First-principles data

Task: estimate the DD-RSH-CAM with spin-orbit coupling result for Bi3NbO7 (C2221).
Answer: offset of the lowest direct gap above the band gap calculated with DD-RSH-CAM 0.15 eV